Calculated properties

crystal & symmetry & case & functional & remark & result \\
\hline
BaCaBO3F & P-6 & - & DFT (LDA) & without LO-TO splitting & maximum zone-center phonon frequency (no LO-TO splitting) 1294 cm^-1 \\
Ta2Se9 & P-1 & - & r2SCAN+rVV10 & - & bulk modulus 22 GPa \\
Pt3Ge & Imma & - & DFT-r2SCAN & - & V/N 15.3 Å^3/atom \\
CaSnS2 & P4/mmm & (001) in-plane biaxial strain of -3% & B3LYP & doubtful & calculated bandgap energy 0.88 eV \\
Mg2CuInSe4 & P1 & P1 configuration, 50% heteroatomic pairs & MACE-MPA-0 (machine-learned potential) & - & total energy with respect to the Cm configuration with 46% unlike-atom pairs 11.16 meV atom⁻¹ \\
YHBrI & P63mc & -2% uniaxial strain along [0001] & HSE06+D3 & - & minimum optical phonon frequency ω_min at the Γ point (imaginary modes negative) 13.99 cm^-1 \\
Mg2RuGa(10-10) surface & P63/mmc & 14.9 Å thick film & optB88-vdW & - & average DOS within approximately ±0.2 eV of the Fermi level 0.556 states/eV per atom \\
Be2Sn2AsP3 & C2 & 119Sn Mössbauer spectrum & DFT-r2SCAN & - & isomer shift at Sn nuclei (CaSnO3 or SnO2 standard) 1.67 mm/s; quadrupole splitting (QS) at the Sn site -0.13 mm/s; electric field gradient (EFG) Vzz at tin nuclei 1.44 ×10²¹ V/m²; EFG asymmetry parameter η at the Sn site 0.83 \\